First-principles data

| Formula | Symmetry | Case | Functional | Remark | Result |
|---|---|---|---|---|---|
| NaBrO4·H2O | C2/c, no. 15 | - | DFT-r2SCAN | - | E above hull 186 meV/atom; cohesive energy (E_coh) 2.94 eV/atom; density 2.63 g cm⁻³ |
| melt-quenched amorphous (Al2O3)0.546(SiO2)0.319(La2O3)0.134 | - | - | r²SCAN+rVV10 | a learned potential made the glass | density 3.72 g cm⁻³ |
| LiBiS2 | R-3m, no. 166 | under biaxial strain of -0.75% in the (0001) plane | r²SCAN+D4 | - | average volume per atom 21 Å^3/atom |
| Nb2Ru5GaB2 | P4/mbm, no. 127 | - | DFT-r2SCAN | - | minimum Ru–B interatomic distance 2.16 Å; minimum Ru–Ga interatomic distance 2.57 Å; minimum Nb–B interatomic distance 2.60 Å |
| CsCaVS4 | P21/m | - | r²SCAN+rVV10 | - | minimum V–S interatomic distance 2.12 Å; minimum Ca–S interatomic distance 2.83 Å; minimum Cs–S interatomic distance 3.43 Å |
| KGa5Te8 | P2, no. 3 | - | DFT-r2SCAN | - | calculated band gap E_g 0.6 eV |
| Tl4VSe4 | I-42m, no. 121 | - | r²SCAN+rVV10 | - | D(E_F) with spin-orbit interaction 0.25 per eV per atom |
| Pd10Au2SeS | I4/mmm, no. 139 | under uniaxial strain of +2% in the [001] direction, other dimensions fixed | DFT-PBEsol | - | density of electronic states g(E) within roughly 0.4 eV on either side of the Fermi level 0.657 states/eV per atom; uniaxial stress (tension positive) 4.358 GPa |